| Compound | Space group | Method | Result |
|---|---|---|---|
| rhombohedral ZnCd₄S₅ | R3m | r2SCAN | unit cell volume (hexagonal axes) 724.5 Å³; number of formula units Z 3; volume per atom 24.15 Å³ |
| tetragonal Zn₂TeSe | P4̄m2 | Stillinger-Weber (force field) | unit cell volume 102.6 Å³; number of formula units Z 1 |
| trigonal ZnHg₂Mg₃Se₆ | P3m1 | PBE | unit cell volume 331.5 Å³; number of atoms in the cell 12; volume per atom 27.63 Å³ |
| tetragonal ZnTaHf₂ | P4/mmm | r2SCAN | unit cell volume (4 atoms) 76.68 Å³ |
| CsCl-type RhAl | - | PBE | unit cell volume 27.07 Å³; number of formula units Z 1 |
| orthorhombic Nb₃Ti₅ | Pmm2 | r2SCAN | unit cell volume 141.4 Å³; number of formula units Z 1 |
| tetragonal Zn₂WTi₃ | P4/mmm | PET-OMat-S (machine-learned potential) | unit cell volume 95.49 Å³; number of atoms in the cell 6 |
| pseudobrookite-type Ti₂MgO₅ | - | PET-OMAD-S (machine-learned potential) | unit cell volume 361.4 Å³; number of atoms in the cell 32 |
| orthorhombic SnCdPAs | I2₁2₁2₁ | PET-OMAD-S (machine-learned potential) | unit cell volume 423.2 Å³; number of formula units Z 4 |
| Sr2Ga7Si | P-4m2 | r2SCAN | unit cell volume 208.5 Å³; number of formula units Z 1 |
| rhombohedral AgLi₃Ge | R3m | r²SCAN+rVV10 | unit cell volume (hexagonal axes) 228.0 Å³; number of atoms in the cell 15 |
| orthorhombic Th₂CaAs₃ | Immm | r²SCAN+rVV10 | unit cell volume (Z = 2) 322.8 Å³ |